Computed values

NaEuAg2Cu2Ge4 (space group C222)
functional: PBEsol
unit cell volume (20 atoms): 371.0 Å³

layered lithium cobaltate
functional: r²SCAN+U
unit cell volume (hexagonal axes, 12 atoms): 95.52 Å³
volume per atom: 7.960 Å³